Simulation summary

With CCSD(T) embedded in RPA+, we obtain for Ge interstitial migration in carborundum (4H, neutral charge state) (remark: this method missed its lab check) a barrier height for (0 0 1) in-plane migration of 1.79 eV. With HSE06, we obtain for diffusion of O-site S via O vacancies in germanium oxide (P3₁21) (α-quartz, 2+ charge state) a migration barrier along [0 0 1] of 2.92 eV and a highest transition state energy for dopant hopping of 2.08 eV. Calculations on diffusion of Ti-site Al via Ti vacancies in titania (P4₂/mnm) (rutile, 5- charge state) with r2SCAN (remark: The guest and the vacancy have formal charges of one sign, so they may repel, and be kept together only by the definition) yield a 3D migration barrier of 1.70 eV and a highest transition state energy for dopant hopping of 1.70 eV. Calculations on Cu migration by the interstitial mechanism in SnO (tetragonal, charge +1) with RPA+ on r²SCAN's orbitals (remark: this method missed its lab check) yield a barrier height for (0 0 1) in-plane migration of 0.45 eV. Calculations on Ti interstitial migration in zirconium orthosilicate (I4₁/amd) (zircon-type, 2+ charge state, unpaired electrons: 2) with r2SCAN yield a migration barrier along [0 0 1] of 0.31 eV and a 3D migration energy Em (upper bound) of 2.86 eV. Calculations on Mg interstitial migration in Ga₂MgN₄Sn (I-42m) (ion charge: 2, path: the easiest) with HSE06 on a learned potential's paths yield a diffusion barrier of 2.26 eV. Calculations on Li interstitial migration in germanium (1+ charge state) with RPA+ on r²SCAN's orbitals yield a 3D migration barrier of 0.47 eV. Calculations on V migration by the interstitial mechanism in HfO2 (monoclinic, charge +2, unpaired electrons: 3) with RPA+ on r²SCAN's orbitals (remark: this method missed its lab check) yield a migration barrier along [1 0 1] of 2.79 eV.